Simulation summary

* L10 AgAu (space group No. 123): PBE unit cell volume (Z = 1) 35.61 Å³
* antiperovskite Sc3InN (space group Pm-3m): r2SCAN unit cell volume 88.40 Å³, number of atoms in the cell 5
* Cu6Ag2Ge (copper silver germanide) (space group No. 44): SevenNet-0 (machine-learned potential) unit cell volume 248.5 Å³, number of atoms in the cell 18
* V-Cu-Ru compound VCu7Ru (space group No. 44): PBEsol unit cell volume (18 atoms) 214.1 Å³
* WTiC (tungsten titanium carbide) (space group No. 160): PET-MAD-S 1.6 (machine-learned potential) unit cell volume (hexagonal axes) 112.5 Å³, number of formula units Z 3
* ferric arsenate (space group No. 152): r2SCAN+U unit cell volume 265.1 Å³, number of formula units Z 3, volume per atom 14.73 Å³
* V-Mn-Fe-Co compound VMnFeCo (space group No. 216): SevenNet-l3i5 (machine-learned potential) unit cell volume 184.1 Å³, number of atoms in the cell 16
* BaO8SrTe2 (space group No. 148): HSE06 unit cell volume (hexagonal axes) 627.9 Å³, number of formula units Z 3
* Hf7C5Cl4 (space group P-3m1): r2SCAN unit cell volume (Z = 1) 257.9 Å³
* C6H5F3N2OS (space group No. 62): r2SCAN+rVV10 unit cell volume (Z = 4) 760.3 Å³, volume per atom 10.56 Å³
* Ca-Rh compound Ca2Rh (space group No. 140): r2SCAN unit cell volume 308.0 Å³, number of formula units Z 4
* CuLaSeTe (space group No. 14): PBE unit cell volume 405.4 Å³, number of atoms in the cell 16
* SSb2Te2 (space group No. 8): r2SCAN+D3(BJ) unit cell volume 614.7 Å³, number of formula units Z 4, volume per atom 30.73 Å³
* Mg3Y3CuSi2 (magnesium yttrium copper silicide) (space group No. 189): PBEsol unit cell volume (Z = 1) 185.8 Å³, volume per atom 20.64 Å³
* Co-Pt-Ni compound Co4PtNi (space group No. 25): EAM (force field) unit cell volume 69.51 Å³, number of atoms in the cell 6
* barium pentafluoroaluminate (space group No. 71): r2SCAN unit cell volume 186.5 Å³, number of atoms in the cell 14
* TaSnSe4 (space group P-6m2): rev-vdW-DF2 unit cell volume 144.4 Å³, number of atoms in the cell 6
* Hf2SeS3 (space group R-3m): r2SCAN+rVV10 unit cell volume (hexagonal axes) 852.8 Å³, number of formula units Z 6, volume per atom 23.69 Å³
* Ga2AlP3 (gallium aluminum phosphide) (space group No. 156): PET-MAD-S 1.6+D3(BJ) (machine-learned potential) unit cell volume (6 atoms) 120.2 Å³
* ZrTa2N (space group P4/nmm): vdW-DF2 unit cell volume (Z = 2) 131.0 Å³
* BiPO4 (space group Cmcm): PET-OMAD-S (machine-learned potential) unit cell volume (24 atoms) 320.3 Å³
* Ti-Co compound Ti5Co7 (space group No. 164): PBEsol unit cell volume 146.6 Å³, number of formula units Z 1
* Nd-Al-Bi compound NdAlBi2 (space group No. 2): r2SCAN+rVV10 unit cell volume (80 atoms) 2229 Å³
* Rb2Li2ThO4 (space group C2/m): r2SCAN unit cell volume 290.3 Å³, number of atoms in the cell 18